First-principles data

| Compound | Space group | Theory | Result |
|---|---|---|---|
| hexagonal-diamond Ge | P6_3/mmc, No. 194 | DFT-PBEsol | conventional cell volume (4 atoms) 91.25 Å³; volume per atom 22.81 Å³ |
| L21 InCu2Lu | - | DFT-PBEsol | unit cell volume 267.8 Å³; number of formula units Z 4 |
| NiGe14Si17 | Pm, No. 6 | DFT-r2SCAN | conventional cell volume (32 atoms) 670.1 Å³; volume per atom 20.94 Å³ |
| Bi2Y2PCl | P3m1, No. 156 | r2SCAN+D3(BJ) | cell volume (Z = 2) 347.2 Å³; volume per atom 28.93 Å³ |
| half-Heusler RhHfAs | - | r2SCAN+SOC | conventional cell volume 220.7 Å³; number of formula units Z 4 |
| Cd3Zn7Al4Se15 | Cm | DFT-r2SCAN | volume of the unit cell (Z = 2) 1434 Å³ |
| GaInAlScO6 | R3, No. 146 | DFT-PBE | unit cell volume (hexagonal axes, 30 atoms) 329.0 Å³ |
| Sn2Rh | I4/mcm, No. 140 | MS-B86bl | conventional cell volume (12 atoms) 234.6 Å³ |